compound, space group, system, functional, remark, calculated energy band gap [eV], expt.
NbCO4, P2_1/c, -, r²SCAN+rVV10, -, 2.98, -
SrZrPdTe3, P21/m, "(010) surface, 4.1 Å film", HSE06, -, 1.48, -
CaNb2F11, Ibam, -, HSE06, -, 0.00, -
Cs2TcOF5, I4mm, -, HSE06, -, 2.04, -
Hf3ZrO8, Amm2, -, HISS, -, 7.03, -
CaSc2S4, Pnma, -, GW (G0W0 from r²SCAN), -, 2.82, -
La3RuZn2, P4/mmm, (001) in-plane biaxial strain of -2.4%, HSE06, -, 0.00, -
CeTe4Br6, C2/m, -, HSE06, -, 1.21, -
Nb2PdSi2, Immm, uniaxial [100] strain of +1.5%, HSE12s, -, 0.00, -
PbInO(AsO4), C2/c, -, HSE06, -, 4.73, -
Ba4CaTe5, I4/mmm, (110) in-plane biaxial strain of +0.8%, rev-vdW-DF2, -, 1.38, -
Cs2CuRuCl6, P-3m1, -, HSE06, -, 1.29, -
Y2ScRh3, Cmmm, -, r²SCAN, -, 0.00, -
RbCaCeBr6, P-31c, -, r²SCAN+U, -, 2.14, -
BaOsF6, R-3, "(11-20) slab, slab thickness = 11.2 Å", r²SCAN, -, 0.33, -
ZnCdHg2SeTe3, Pmm2, -, PBE0, -, 1.19, -
CaV2O6, Pmn2_1, -, GW (G0W0 from r²SCAN), -, 2.54, -
SrCa2Se3, Immm, -, r²SCAN+rVV10, -, 2.49, -
HgSc2Zr, P4/mmm, on the lattice of MgSc2Zr, HSE06, -, 0.00, -
AlSb, P42/mnm, -, HSE06, -, 1.35, "AlSb (phase not stated): band gap 1.6 eV (indirect, approximate absorption edge, optical absorption)"
Cs2Ho2PuS6, C2/m, -, HSE06, 4f levels left out, 2.15, -
SnP2O6F2, P-3, -, r²SCAN+rVV10, -, 5.41, -
ZrNiCuSi2, I-4m2, -, r²SCAN, -, 0.00, -
In1.5Rh0.5O3, R-3c, disordered solid solution, HSE06, -, 2.09, -